{"compound": "Ag3PS4", "space_group": "Pmn21", "method": "DFT-r2SCAN", "modulus of rigidity [GPa]": 11, "Young's modulus (Y) [GPa]": 32}
{"compound": "ScCoAl3", "space_group": "Pnma, #62", "method": "DFT-r2SCAN", "modulus of rigidity [GPa]": 57.7, "Young's modulus (Y) [GPa]": 147, "Poisson ratio": 0.27, "theoretical density [g/cc]": 3.81, "bulk modulus B [GPa]": 107, "Ranganathan–Ostoja-Starzewski anisotropy index": 0.71}